Simulation summary

Q: What does HSE06 give for CsNbS₂ (P6̄m2)?
A: The volumetric mass density is 5.431 g/cm^3, the mean distance to the closest neighbouring atom is 2.728 Å, the unit cell dimension a is 3.505 Å, the lattice parameter c is 8.334 Å and the average distance from the Cs site to its 14 nearest neighbors is 3.530 Å.

Task: estimate the PBEsol result for K₃RbAg₂Sb₂ (Pm).
Answer: V/N 34.0 Å^3/atom

Task: estimate the HSE06 with spin–orbit coupling result for RbMo3Se3 (P63/m).
Answer: intrinsic a-axis thermopower at 300 K 13 uV/K, intrinsic a-axis thermopower at 600 K 9 uV/K, intrinsic a-axis thermopower at 900 K -61 uV/K, Sc (undoped, 300 K) -1 uV/K, Sc (undoped, 600 K) -3 uV/K and Sc (undoped, 900 K) -4 uV/K

Q: What does HSE06 give for Be on B's site next to O on N's site in BN (F-43m)?
A: The total magnetization for charge state q = 0 is 0 μ_B.

Q: What does r2SCAN give for Er₃CuSnS₇ (P6₃)?
A: The highest thickness-shear piezoelectric coupling K² is 3.6 %, the highest transverse thin-film piezoelectric coefficient e31,f is 0.47 C/m² and the maximum thin-film energy harvesting figure of merit is 1.6 GPa.

Task: estimate the r2SCAN result for Zr₆Ni₁₆Ga₇ (Fm3̄m).
Answer: B0 176 GPa

Task: estimate the PBEsol result for MgZnGeS₄ (I4̄) (-1.2% axial strain in the [110] direction).
Answer: lowest q = 0 optical phonon frequency ν_opt (minus sign if imaginary) 100.1 cm⁻¹, ε∞ (isotropic average) 5.838 and polarization-averaged long-wavelength refractive index 2.416

Q: What does r2SCAN give for GdYO₂Te (I4mm)?
A: The electric field gradient (EFG) Vzz at oxygen nuclei is 0.75 ×10²¹ V/m², the (Vxx − Vyy)/Vzz at the O site is 0.33, the absolute value of the nuclear quadrupole coupling constant of oxygen is 0.463 MHz, the highest nuclear quadrupole resonance frequency of oxygen is 0.136 MHz, the electric field gradient (EFG) Vzz at tellurium nuclei is -2.23 ×10²¹ V/m² and the (Vxx − Vyy)/Vzz at the Te site is 0.00.